r²SCAN predicts that Y4BSe3 [Cmmm] has a ratio of the second-greatest to the greatest of the three principal plasma energies of 0.96, a share of sunlight that a flat surface absorbs of 64 %, a transmittance of daylight through a film 10 nm thick of 60 %, a plasmonic quality −ε1/ε2 at 633 nm of 0.00, a reflectance at 633 nm of 33 % and a contrast of the reflectance between polarisations at 633 nm of 6 points. r²SCAN predicts that Ca2P [R-3m] has a ratio of the second-greatest to the greatest of the three principal plasma energies of 1, a share of sunlight that a flat surface absorbs of 76 %, a transmittance of daylight through a film 200 nm thick of 5 %, a plasmonic quality −ε1/ε2 at 555 nm of 0.00, a reflectance at 555 nm of 20 % and a contrast of the reflectance between polarisations at 555 nm of 11 points. r²SCAN gives CrB-type GaPr a ratio of the second-greatest to the greatest of the three principal plasma energies of 0.79, a share of sunlight that a flat surface absorbs of 51 %, a transmittance of daylight through a film 10 nm thick of 32.7 %, a plasmonic quality −ε1/ε2 at 555 nm of 0.00, a reflectance at 555 nm of 43 % and a contrast of the reflectance between polarisations at 555 nm of 8 points. r²SCAN gives GaTa4Si [I422] a ratio of the second-greatest to the greatest of the three principal plasma energies of 0.53, a share of sunlight that a flat surface absorbs of 45 %, a transmittance of daylight through a film 10 nm thick of 20 %, a plasmonic quality −ε1/ε2 at 633 nm of 0.00, a reflectance at 633 nm of 52 % and a contrast of the reflectance between polarisations at 633 nm of 9 points. r2SCAN+rVV10 gives Cu3SiTe4 [I-42m] a ratio of the second-greatest to the greatest of the three principal plasma energies of 1, a share of sunlight that a flat surface absorbs of 66 %, a transmittance of daylight through a film 200 nm thick of 2 %, a plasmonic quality −ε1/ε2 at 555 nm of 0.00, a reflectance at 555 nm of 25 % and a contrast of the reflectance between polarisations at 555 nm of 2 points.